Simulation summary

We ran r²SCAN on CuHfZn4 [#191] and found that its unit cell volume is 88.91 Å³ and its number of formula units Z is 1.

We ran SevenNet-0 (machine-learned potential) on CoFe7 [#123] (remark: doubtful: it relaxed to a cell whose proportions differ from the given one's by over 8%) and found that its unit cell volume is 91.02 Å³, its number of formula units Z is 1 and its volume per atom is 11.38 Å³.

We ran GGA-PBE on In4AlGaN6 [Cm] and found that its unit cell volume is 342.6 Å³ and its number of formula units Z is 2.

When SrRh3BAs [Cmcm] is calculated with r²SCAN, the unit cell volume is 409.7 Å³ and the number of formula units Z is 4.

We ran GGA-PBE on Gd3AlC [Pm-3m] and found that its unit cell volume (Z = 1) is 120.4 Å³.

We ran PET-OMAD-S (machine-learned potential) on SeTeZn2 [#115] and found that its unit cell volume is 100.5 Å³ and its number of atoms in the cell is 4.

When In2TaNbO6 [Imm2] is calculated with r²SCAN, the unit cell volume (40 atoms) is 596.0 Å³ and the volume per atom is 14.90 Å³.

We ran r²SCAN on AlGaK4Li2P4 [#23] and found that its unit cell volume (24 atoms) is 552.4 Å³.

We ran PET-OMat-S (machine-learned potential) on Au3Ga4Pt [#123] and found that its unit cell volume is 138.0 Å³ and its number of atoms in the cell is 8.

We ran r²SCAN on AgBa6Pt2Rh [#146] and found that its unit cell volume (hexagonal axes) is 1200 Å³ and its number of formula units Z is 3.

When NiSb2 [Pnnm] is calculated with r²SCAN, the unit cell volume (6 atoms) is 126.8 Å³ and the volume per atom is 21.13 Å³.

When AuF6PdRb2 [#225] is calculated with r²SCAN, the unit cell volume (Z = 4) is 665.1 Å³.

We ran r²SCAN on Ga3LiMg3Te8 [#81] and found that its unit cell volume (15 atoms) is 482.8 Å³.

When Li2SiF6 (lithium silicofluoride) [#162] is calculated with r²SCAN, the unit cell volume (Z = 1) is 80.28 Å³ and the volume per atom is 8.920 Å³.

We ran PBE+D3(BJ) on AgIn2Sn2 [I4mm] and found that its unit cell volume is 246.5 Å³ and its number of formula units Z is 2.

When LiCaIrH6 [F-43m] is calculated with N12, the unit cell volume (36 atoms) is 329.7 Å³.